Calculated properties

formula & symmetry & system & theory & HSE06 electron DOS mass [m_0] \\
\hline
orthorhombic SrPbO3 & #62 & - & HSE06 with spin-orbit coupling where it matters, at 300 K & 0.45 \\
magnesium zirconium oxide MgZrO3 & #161 & carriers: electrons & HSE06 with spin-orbit coupling where it matters, at 300 K & 6.97 \\
cadmium zinc oxide CdZn3O4 & #156 & - & HSE06 with spin-orbit coupling where it matters, at 300 K & 0.24 \\